First-principles data

Task: estimate the HSE06 result for RbBa₂VF₈ in No. 10.
Answer: largest absolute integrated magnetization in any V atomic sphere 1.55 μ_B

Task: estimate the r2SCAN+U result for LaCeMo₂O₈ in No. 82.
Answer: EFG V_zz (La) -1.02 ×10²¹ V/m², asymmetry parameter η of the La EFG tensor 0.00, size of the La NMR quadrupolar coupling C_Q 5.10 MHz and highest La NQR frequency 1.09 MHz

Q: What does r2SCAN give for Bi₃TeO₇ in No. 20?
A: The cell volume per atom is 15 Å^3/atom.

Q: What does r2SCAN give for Zr₅Fe₂Pt in No. 140?
A: The N(E_F) is 1.04 per eV per atom.